Calculated properties

Q: What does r²SCAN+rVV10 give for ZnIn3N4 (P-43m)?
A: The total magnetic moment per formula unit is 0.00 μB.

Task: estimate the r²SCAN result for Ra₂PdZrO₆ (P3̄m1, #164).
Answer: total magnetization 0.00 μB per formula unit

Q: What does r²SCAN+U give for LiCoMn₃O₈ (P2₁3, #198)?
A: The total spin moment is 9.00 μB per formula unit.

Q: What does r²SCAN+rVV10 give for LaMgGaTe₄ (Ama2, #40)?
A: The magnetic moment is 0.00 μB/formula unit.

Task: estimate the HSE06 result for Mn₂Cr₃GaS₈ (R3̄m, #166) (remark: not the ground state).
Answer: total magnetization 19.00 μB per formula unit

Q: What does r²SCAN give for TiHfW₂N₄ (Pmm2, #25)?
A: The net magnetic moment is 0.34 μB/formula unit.

Q: What does r²SCANh give for Cs4KBaNi6O12 (P-1)?
A: The total spin moment is 0.00 μB/formula unit.

Task: estimate the r²SCAN+rVV10 result for CrTeI (I4₁md, #109).
Answer: magnetic moment 3.0 μB/formula unit

Q: What does PBEsol+U give for EuAg₂Zn₂ (I4/mmm, #139) (remark: another spin order may be lower)?
A: The net magnetic moment is 7.26 μB/formula unit.

Q: What does PBEsol+SOC give for Ba₂RuCdO₆ (C2/m, #12)?
A: The net magnetic moment is 1.98 μB per formula unit.

Task: estimate the PBE+U result for EuTcGe (Pnma, #62) (remark: another spin order may be lower).
Answer: total magnetization 6.84 μB per formula unit

Q: What does r²SCAN+rVV10 give for TaSCl₃ (P1̄, #2)?
A: The total magnetization per formula unit is 0.00 μB.

Task: estimate the PBEsol+SOC result for CoPt₇Ge₂ (Cm, #8) (remark: another spin order may be lower).
Answer: net moment 2.21 μB/formula unit

Q: What does r²SCAN give for Mg₈PdPt₂ (C2/m, #12)?
A: The net magnetic moment is 0.00 μB/formula unit.

Task: estimate the r²SCAN result for La₄Fe₆O₁₅ (Cm, #8).
Answer: total spin moment per formula unit 0.00 μB

Task: estimate the r²SCAN result for Nb7Fe8Sb8 (F-43m).
Answer: net magnetic moment 0.00 μB/formula unit

Task: estimate the PBE result for Li₃Ca₃Zn₂P₂ (R3m, #160).
Answer: net moment 0.00 μB/formula unit

Q: What does r²SCAN+rVV10 give for Na₃Si₂B₆ (P3̄m1, #164)?
A: The magnetic moment per formula unit is 0.00 μB.

Task: estimate the HSE06 result for CaHf(BO₃)₂ (R3̄, #148).
Answer: net magnetic moment 0.00 μB per formula unit

Task: estimate the r²SCAN+U result for Ga₂Mo₃O₁₂ (gallium molybdate) (P2₁/c, #14).
Answer: total magnetic moment 0.00 μB per formula unit

Q: What does r²SCAN+rVV10 give for CsAcVS4 (P21/m)?
A: The total magnetic moment is 0.00 μB/formula unit.

Q: What does r²SCAN+U give for Ba₂Fe₂Ti₄O₁₃ (C2/m, #12)?
A: The magnetic moment per formula unit is 0.00 μB.

Task: estimate the r²SCAN+rVV10 result for Sn₂Se₇ (P3̄1m, #162).
Answer: net magnetic moment 0.00 μB/formula unit

Q: What does r²SCAN give for δ-tantalum nitride (Fm3̄m, #225)?
A: The total magnetic moment is 0.00 μB/formula unit.